First-principles data

- CuPt-ordered AsGa2P: r²SCAN, without spin-orbit coupling, over all directions mean electron mass 0.17 m_e
- CdClSb (Ima2): r²SCAN+rVV10 mean electron mass 0.23 m_e
- NaNbS2 (P-6m2), -2% biaxial strain in the (0001) plane: DFT (PBEsol) mean electron mass 0.47 m_e
- In4SiS4 (Cc), -2% uniaxial strain along [010]: DFT (PBEsol) mean electron mass 0.31 m_e
- LaMg2O6Ta (R-3): HSE06 hybrid DFT (remark: doubtful) mean electron mass 1.04 m_e
- CdCl2IIn (P21/m): r²SCAN+rVV10 mean electron mass 0.86 m_e
- I2SSr2 (C2/m): rVV10 (remark: doubtful) mean electron mass 0.83 m_e
- C6F6 (P21/c): r²SCAN+D3(BJ) mean electron mass 0.68 m_e
- AuO4Sb (C2/c): r2SCAN meta-GGA mean electron mass 4.80 m_e
- AlAsBiGa (Pmc21): TASK (remark: doubtful: the gap is so narrow that the bands may be inverted) mean electron mass 0.04 m_e
- AgLa2S5Sb (Cmc21): r2SCAN meta-GGA mean electron mass 0.53 m_e
- SSeSr4Te2 (Pmm2): DFT-LDA mean electron mass 0.35 m_e
- BiBr3Sr3 (Pm-3m): r2SCAN meta-GGA mean electron mass 0.40 m_e
- MgGa2SiN4 (I-42m): r2SCAN meta-GGA mean electron mass 0.27 m_e
- Ga3N6ScY2 (C2): DFT (PBEsol) mean electron mass 0.43 m_e
- Na2Sr3Br8 (C2/m): r²SCAN+rVV10 mean electron mass 0.37 m_e
- As2Li3Pr (P-3m1): r2SCAN meta-GGA mean electron mass 0.30 m_e
- Br6In2V (R3): r²SCAN+U+rVV10 mean electron mass 5.90 m_e
- Cs2Cu2Te3 (P-1): r²SCAN+rVV10 mean electron mass 0.48 m_e
- LuPrSe3 (Cmcm): r²SCAN+rVV10 mean electron mass 0.54 m_e
- CaSiSr (F-43m): HSE12s mean electron mass 0.47 m_e
- Ac2S2Se (P-3m1): r²SCAN+rVV10 mean electron mass 0.55 m_e
- B2BaCrO6 (P-1): r²SCAN+U mean electron mass 1.20 m_e
- ferroelectric orthorhombic zirconium dioxide, +3% shear strain between [010] and [100]: mBJ (remark: doubtful) mean electron mass 1.45 m_e
- C14H18Ag2Cl4N2 (C2/m), +1.5% biaxial strain in the (001) plane: rVV10 (remark: doubtful) mean electron mass 1.04 m_e
- skutterudite CeFe4P12: r2SCAN meta-GGA mean electron mass 15.00 m_e
- TeCl (C2/m): r²SCAN+rVV10 mean electron mass 0.33 m_e
- Pb3STe2 (Immm): r²SCAN+rVV10 mean electron mass 0.19 m_e
- C8H14ClN3O4 (P-1): r²SCAN+rVV10 mean electron mass 8.40 m_e
- Rb2Li3AlO4 (Ibam): r2SCAN meta-GGA mean electron mass 0.45 m_e
- orthorhombic tungsten(VI) oxide (Pbcn): r2SCAN meta-GGA (remark: doubtful: the result may have an error that comes from the set-up or the analysis) mean electron mass 0.40 m_e; vs experimental value: WO3 (P21/c): electron mass 0.9 m_e (298 K, approximate value)
- CoFeO8P2 (P1): r²SCAN+U mean electron mass 11.00 m_e